At the PBEsol level, Ag4Au3 (Immm, No. 71) shows a cell volume V (Z = 2) of 234.6 Å³. According to MACE-MPA-0 (machine-learned potential), O4Pb2Tc (I4/mmm, No. 139) has a volume of the conventional unit cell (Z = 2) of 200.6 Å³. According to PBEsol, SSeZn2 (P3m1, No. 156) has a unit cell volume of 83.07 Å³ and a number of formula units Z of 1. According to TM, Al3NbZn2 (P4/mmm, No. 123) (remark: doubtful: the cell isn't fully relaxed) has a volume of the unit cell (6 atoms) of 93.36 Å³ and a volume per atom of 15.56 Å³.